Q: What does r2SCAN give for TaZnAl2 in I-4m2, no. 119?
A: The cell volume V is 123.8 Å³ and the number of atoms in the cell is 8.